First-principles data

Calculations on ScAg5As [P4/mmm] with SCAN+rVV10 yield a cell volume V (7 atoms) of 131.3 Å³.
With r2SCAN+rVV10, we obtain for Hg2ZnS3 [Cc] a unit-cell volume of 557.8 Å³ and a number of atoms in the cell of 24.